## CaMgSi in Pnma, Li on Mg's site
r²SCAN with HSE06 band edges results
acceptor ionization energy (0/−): 0.01 eV
acceptor level (0/−) below Ec: 0.29 eV

## Fe3Pt in P2/m
PBEsol+SOC results
net magnetic moment μ: 2.10 μ_B/atom
experimental value: Fe3Pt (Cu3Au type, Pm-3m): saturation moment per atom 2.24 μB (0 K, ordered state)

## Au8Al2Si in Immm
DFT-r2SCAN results
principal EFG component Vzz at the Al site: -1.88 ×10²¹ V/m²
quadrupole asymmetry parameter for aluminum: 0.06
magnitude of CQ(Al): 6.68 MHz
highest nuclear quadrupole resonance frequency of aluminum: 2.00 MHz
principal EFG component Vzz at the Si site: 2.74 ×10²¹ V/m²
quadrupole asymmetry parameter for silicon: 0.54

## Cs2CdSe2 in Ibam
DFT-HSE06 results
enthalpy of formation: -1.14 eV/atom

## K2AcLaSe4 in P2/m
SevenNet-l3i5 (machine-learned potential) results
enthalpy of formation: -1.83 eV/atom

## Li2V3SbO8 in R-3m
r²SCAN+U results
theoretical lowest direct bandgap: 1.44 eV
bandgap calculated with spin–orbit coupling (SOC): 1.41 eV

## Zr4PtZn3 in Pmm2
DFT-r2SCAN results
L*: 75
CIE a*: 1
CIELAB b*: 7
CIE 1976 a,b chroma: 7

## V5Ge in Cmmm
DFT-r2SCAN results
mean V Bader volume: 12.4 Å3
mean Ge Bader volume: 18.3 Å3